DFT results

crystal  space group  system  method  result
NbMnCoIr  Pmmm  -  DFT (r2SCAN)  volume magnetization μ_0M 1.15 T; spin polarization at the Fermi level 59 %
cesium sodium bismuth chloride (Cs2NaBiCl6)  #225  holes in the valence band  HSE06 + spin-orbit coupling  Seebeck coefficient (1e+18 cm⁻³ doping, 300 K) 726 uV/K; Seebeck coefficient (1e+19 cm⁻³ doping, 300 K) 527 uV/K; Seebeck coefficient (1e+20 cm⁻³ doping, 300 K) 328 uV/K; Seebeck coefficient (1e+21 cm⁻³ doping, 300 K) 123 uV/K